DFT results

## monoclinic Co$_{4}$Rh$_{2}$Ir (space group C2/m, monoclinic)
r²SCAN results
remark: another spin order may be lower
magnetic moment per formula unit: 9.90 μB

## rhombohedral La$_{3}$Ca$_{5}$As$_{6}$ (space group R3, rhombohedral)
r²SCAN results
total spin moment: 0.00 μB/formula unit

## monoclinic MnVP$_{8}$ (space group C2, monoclinic)
r2SCAN+rVV10 results
total spin moment per formula unit: 0.39 μB

## β-MnO2 (space group P42/mnm)
revPBE results
net magnetic moment: 0.00 μB per formula unit

## tetragonal ReCs$_{3}$O$_{4}$ (space group I-42m, tetragonal)
rev-vdW-DF2 results
total spin moment: 0.00 μB/formula unit

## La3Sn (space group I4/mmm)
GGA-PBE results
total spin moment: 0.00 μB/formula unit

## hexagonal PbHgEu (space group P6$_{3}$mc, hexagonal)
PBEsol+SOC results
remark: other calculations of this phase find no net moment
total magnetic moment: 6.95 μB/formula unit

## trigonal ReMoS$_{3}$Se (space group P3m1, trigonal)
GGA-PBE results
net moment per formula unit: 0.27 μB